Y4Ge3 in I-43d
functional: r²SCAN
Y 4d projected DOS at the Fermi level (states/eV per Y atom): 0.086
Ge 4s projected DOS at the Fermi level (states/eV per Ge atom): 0.001
Ge 4p projected DOS at the Fermi level (states/eV per Ge atom): 0.006